Task: estimate the r2SCAN+rVV10 result for (CO₂)(SO₂F₂) (P-42₁m).
Answer: conventional cell volume (Z = 2) 219.4 Å³

Task: estimate the HISS result for ScAlSe2Te (Imm2).
Answer: conventional cell volume 254.3 Å³ and number of formula units Z 2

Task: estimate the r2SCAN meta-GGA result for Sr₂ZrTiO₆ (I4/m).
Answer: conventional cell volume 258.0 Å³ and number of formula units Z 2

Task: estimate the HSE06 hybrid DFT result for GdCuOSe (P4/nmm).
Answer: conventional cell volume (Z = 2) 135.1 Å³

Task: estimate the r2SCAN meta-GGA result for Hf₂VWC₄ (C2/m).
Answer: conventional cell volume (16 atoms) 175.4 Å³

Q: What does HSE06+D3(BJ) give for HfNbS4 (P2/m)?
A: The conventional cell volume (6 atoms) is 115.8 Å³.

Q: What does PET-OMat-S (machine-learned potential) give for In₃GaAl₂N₆ (Cm)?
A: The conventional cell volume (Z = 2) is 323.2 Å³.

Task: estimate the GGA-PBEsol result for SrZrF₆ (R-3).
Answer: conventional cell volume (hexagonal axes) 516.4 Å³ and number of atoms in the cell 24

Q: What does r2SCAN+rVV10 give for TlInCl₂ (R-3m)?
A: The conventional cell volume (hexagonal axes) is 382.6 Å³ and the number of formula units Z is 3.

Task: estimate the r2SCAN meta-GGA result for Co₃NiSi₄ (P2₁).
Answer: conventional cell volume 170.2 Å³ and number of formula units Z 2

Task: estimate the r2SCAN meta-GGA result for Na2Cu2ThSe4 (C2/m).
Answer: conventional cell volume 420.7 Å³ and number of formula units Z 2

Task: estimate the BEEF-vdW result for 2H-SnS₂.
Answer: conventional cell volume (Z = 1) 76.61 Å³

Task: estimate the r2SCAN meta-GGA result for TaO(BO3) (Pmn21).
Answer: conventional cell volume (24 atoms) 245.5 Å³

Q: What does r2SCAN+D3(BJ)-ATM give for InGaAl2N4 (I-4)?
A: The conventional cell volume is 187.3 Å³, the number of formula units Z is 2 and the volume per atom is 11.70 Å³.

Q: What does GGA-PBEsol give for HfGa2-type TiAl₂?
A: The conventional cell volume (Z = 8) is 373.4 Å³ and the volume per atom is 15.56 Å³.

Task: estimate the HSE06+D3(BJ) result for Sn₂TeSe₄S₂ (C2).
Answer: conventional cell volume (18 atoms) 436.3 Å³